formula  space group  system  theory  remark  result  experimental value
In₃Se  R3̄m  (101̄0) surface plane, film thickness 4.5 Å  hybrid DFT (HSE06)  -  density of states within about 0.2 eV of the Fermi energy 0.221 states/eV per atom  -
La3AlO  Pm-3m  on the lattice of La3SnO  DFT (r2SCAN)  doubtful  density of states within about 0.2 eV of the Fermi energy 0.604 states/eV per atom  -
L12 MnNi3  Pm-3m  +0.8% biaxial strain in the (001) plane  DFT (LDA)  -  density of states within about 0.2 eV of the Fermi energy 1.338 states/eV per atom; average electron speed at the Fermi level 2.104 10⁵ m/s; spin polarisation in the vicinity of the Fermi level 17.99 %; max. atomic spin moment m_s 2.917 μ_B  unstrained MnNi3 (Pm-3m): ordered moment = 3.2 μB (for Mn, ordered alloy)
Ag2NiAu  P4/mmm  at 4.5 GPa  DFT (PBEsol)  doubtful: the average over energy may be far from the value at the Fermi level itself, and can even change the other way  density of states within about 0.2 eV of the Fermi energy 0.601 states/eV per atom  -